Calculated properties

1. Nb₂PaK₃O₉ in P3̄m1: r2SCAN meta-GGA electron mass m* in the basal (ab) plane 0.89 mₑ, m_e*[001] 1.4 mₑ